Calculations on Sn3CoNi12 (space group P4/mmm) with DFT (PBEsol) yield a magnetization M of 0.29 μB per atom.
With DFT (PBEsol), we obtain for orthorhombic La4Ni3O10 (space group Cmce) (remark: in its own antiferromagnetic order) a magnetization M of 0.00 μB per atom.
Calculations on Sr2Al2HfO7 (space group P-42_1m) with HSE06 hybrid DFT yield a computed energy band gap of 5.23 eV.
Calculations on Y4Mg3Fe (space group P4/mmm) with r2SCAN with spin–orbit coupling yield a spin magnetisation of 0.07 T.
Calculations on Ba3InSb3 (space group Cmce) with r2SCAN+rVV10 yield a CBM effective mass of 0.50 m_e.
Calculations on MgHgF6 (space group R-3) with r2SCAN shifted to the HSE06 gap yield a computed blueshift of the absorption onset from the bandgap of 0.53 eV, a direct optical absorption onset E_onset at 10 μm⁻¹ of 3.08 eV, a direct contribution to the absorption coefficient at 589 nm of 0.00 per μm and an ideal solar cell efficiency η (thickness L = 0.5 μm, direct absorption) of 4.1 %.
Calculations on LaPdGa2Si (space group Imm2) with r2SCAN meta-GGA yield a volume of 19.0 Å3/atom.
With r2SCAN meta-GGA, we obtain for ScNiRhIr (space group Pmmm) a modulus of the nickel nuclear quadrupole coupling e²Qq/h of 3.29 MHz, a highest NQR transition frequency for Ni of 1.71 MHz, an electric field gradient Vzz at Rh of -5.96 ×10²¹ V/m² and an EFG asymmetry parameter η at the Rh site of 0.40.
Calculations on KPaAs2 (space group R-3m) with HSE06 hybrid DFT yield a computed smallest valence-to-conduction band separation at the same k-point of 2.01 eV, a computed Eg (with SOC) of 1.88 eV and a computed lowest direct energy gap with spin–orbit effects of 1.97 eV.
With r2SCAN+rVV10, we obtain for Zn4TeSe3 (space group R3m) an energy separation between the two highest valence bands of 0.00 eV.
Calculations on a N_Ge center in Ge3Si13 (space group P1) (site 1a at 0 0 0) with r2SCAN with HSE06 band edges yield a PL FWHM (300 K, hole capture, initial charge -1) of 0.26 eV.
With r2SCAN+rVV10, we obtain for C10H22Br2N2 (space group C2/c) a pressure derivative of the band gap of 131 meV/GPa, a computed volumetric deformation potential of the energy gap of -1.60 eV, a computed aV (lowest direct gap) of -1.68 eV and a bulk modulus (K) of 12.2 GPa.
With r2SCAN+rVV10 with HSE06 band edges, we obtain for Sr vacancy in Sr6SeS5 (space group C2/m) (site 8j at 0.25 0.33 0.75) a 0–0 transition energy for electron capture starting from charge state -1 of 2.21 eV, a relaxation energy for electron capture in charge state -1 of 0.50 eV, an average phonon energy ⟨ħω⟩ for electron trapping at a defect of charge -1 of 23 meV, a Huang–Rhys factor (lower bound) for electron capture in the -1 charge state of 21.6, a classical CC-diagram barrier to nonradiative electron trapping by a defect of charge -1 of 1.48 eV and a vertical emission energy for radiative electron capture by the -1 state of 1.72 eV.
With r2SCAN meta-GGA, we obtain for Sc6Pd5Au (space group Cmmm) a shortest Sc–Pd distance of 2.82 Å and a shortest Sc–Au distance of 2.88 Å.
Calculations on CmAsO4 (space group I4_1/a) with r2SCAN meta-GGA yield a ΔE_hull of 0.0 meV/atom, a cohesive energy (E_coh) of 5.49 eV per atom, a ρ of 8.51 g cm⁻³, a net magnetic moment of 0.00 μB per formula unit and a formation energy per atom including spin-orbit coupling of -2.472 eV per atom.
With r2SCAN meta-GGA, we obtain for Ca3Al2Si4 (space group C2/m) a spectral reflectance R(λ) at 450 nm of 49 %, a spectral reflectance R(λ) at 550 nm of 49 %, a spectral reflectance R(λ) at 633 nm of 50 % and a spectral reflectance R(λ) at 650 nm of 49 %.
With HSE06 hybrid DFT, we obtain for monoclinic Mg2B2O5 a computed energy band gap of 7.21 eV.
With r2SCAN+rVV10, we obtain for Os(0001) on NaTaO3(010) (orthorhombic perovskite structure) an interlayer distance at the interface of 2.23 Å.
Calculations on Pd3Cu3In2 (space group Pmmm) with r2SCAN meta-GGA yield a DOS at the Fermi level of 0.27 per eV per atom.
Calculations on HfZrSe2Te2 (space group P-3m1) with rev-vdW-DF2 yield an enthalpy of formation of -1.09 eV per atom.
Calculations on MgO2 (space group Pa-3) (-3% biaxial strain in the (001) plane) with r2SCAN meta-GGA yield a wavenumber of the lowest-lying optical phonon at the Brillouin zone centre (negative if imaginary) of 215.8 cm⁻¹.
Calculations on Ca4RhAu (space group P4/mmm) with r2SCAN meta-GGA yield a shortest Ca–Rh distance of 2.99 Å and a shortest Ca–Au distance of 3.09 Å.
With r2SCAN meta-GGA, we obtain for ScNi2Pt (space group P4/mmm) a Sc atomic magnetic moment μ(Sc) of -0.09 μ_B, a Ni atomic magnetic moment μ(Ni) of 0.41 μ_B and a Pt atomic magnetic moment μ(Pt) of 0.09 μ_B.
Calculations on F on Te's site in Cu2HgGeTe2Se2 (space group C2) (in the growth that favours it most) with r2SCAN+rVV10 with HSE06 band edges yield a formation energy (EF = Eg/2) of 1.28 eV.